Calculated properties

zinc-blende GaN, (110)-plane biaxial strain: +1.2%; r2SCAN; E(ε) − E(0): 4.303 meV atom⁻¹; average of the two in-plane principal stresses (tension taken as positive): 4.985 GPa
Ti4NSe5 in C2/m; r2SCAN; ρ × λ (worst axis): 148 ×10⁻¹⁶ Ω m²
Ca5Pd2Si in I4/mcm; r2SCAN; shear modulus G: 20.6 GPa; Young's modulus E: 53.1 GPa; Poisson's ratio σ: 0.29; calculated density: 3.48 g cm⁻³; bulk modulus: 41.9 GPa; universal elastic anisotropy index: 0.31
Sc3TiN3 in Cm; PBEsol; ΔHf: -1.79 eV/atom